Crystal, Space group, Theory, N-type doping limit below the conduction-band bottom [eV], P-type doping limit above the valence-band top [eV]
CuZn2GaTe4, No. 121, "the study of doping limits (r2SCAN, against HSE06's band edges)", 0.825, 0.08